Simulation summary

Formula	Symmetry	Method	Result
InMgRbP2	#12	r2SCAN+rVV10 shifted to the HSE06 gap	refractive index at 589 nm (at 36° from c) 2.77; refractive index at 589 nm (at 44° from a) 3.02; refractive index at 589 nm (along b) 3.16
Fe3Si2O8	#14	r2SCAN+U shifted to the HSE06 gap	refractive index at 589 nm (along b) 2.02; refractive index at 589 nm (nearly perpendicular to the bc plane) 2.03; refractive index at 589 nm (at 7° from c) 2.05
Pb2TlBrF4	#123	r2SCAN shifted to the HSE06 gap	refractive index at 589 nm (across c) 2.05; refractive index at 589 nm (along c) 1.99
Np2PbO8	#12	r2SCAN shifted to the HSE06 gap	refractive index at 589 nm (at 23° from a) 2.39; refractive index at 589 nm (at 35° from c) 2.55; refractive index at 589 nm (along b) 3.20
Fe2PdCl8	C2/m	r2SCAN+U+rVV10 shifted to the HSE06 gap	refractive index at 589 nm (along b) 1.92; refractive index at 589 nm (at 30° from c) 1.99; refractive index at 589 nm (at 33° from a) 2.16
Cm(OH)2Cl	#11	r2SCAN shifted to the HSE06 gap	refractive index at 589 nm (nearly perpendicular to the bc plane) 1.83; refractive index at 589 nm (at 3° from b) 1.85; refractive index at 589 nm (at 4° from c) 1.86
NiSr2H4	#59	r2SCAN shifted to the HSE06 gap	refractive index at 589 nm (along a) 2.58; refractive index at 589 nm (along b) 2.59; refractive index at 589 nm (along c) 2.60
VCa2NaF8	#65	r2SCAN+U shifted to the HSE06 gap	refractive index at 589 nm (along a) 1.41; refractive index at 589 nm (along b) 1.43; refractive index at 589 nm (along c) 1.46
MnEuRbO3	#63	r2SCAN+U shifted to the HSE06 gap	refractive index at 589 nm (along a) 0.23; refractive index at 589 nm (along b) 1.59; refractive index at 589 nm (along c) 0.13
OsCsO4	#88	r2SCAN shifted to the HSE06 gap	refractive index at 589 nm (across c) 1.73; refractive index at 589 nm (along c) 1.81
C20H16N4O4	P-1	r2SCAN+rVV10 shifted to the HSE06 gap	refractive index at 589 nm (at 26° from a) 1.58; refractive index at 589 nm (at 39° from c) 2.02; refractive index at 589 nm (at 35° from b) 2.24
K2BiScTe4	P2/m	r2SCAN shifted to the HSE06 gap + SOC	refractive index at 589 nm (nearly perpendicular to the ab plane) 3.21; refractive index at 589 nm (along b) 3.95; refractive index at 589 nm (at 4° from a) 4.85
SrGe(PO4)2	C2/m	r2SCAN shifted to the HSE06 gap	refractive index at 589 nm (nearly perpendicular to the bc plane) 1.65; refractive index at 589 nm (along b) 1.66; refractive index at 589 nm (at 7° from c) 1.69
WO2F	C2/c	r2SCAN+U shifted to the HSE06 gap	refractive index at 589 nm (along c) 1.96; refractive index at 589 nm (along b) 1.96; refractive index at 589 nm (perpendicular to the bc plane) 1.92
RbClF6	#148	r2SCAN shifted to the HSE06 gap	refractive index at 589 nm (across c) 1.84; refractive index at 589 nm (along c) 1.85
CuErPbS3	#63	r2SCAN shifted to the HSE06 gap	refractive index at 589 nm (along a) 3.19; refractive index at 589 nm (along b) 3.07; refractive index at 589 nm (along c) 3.04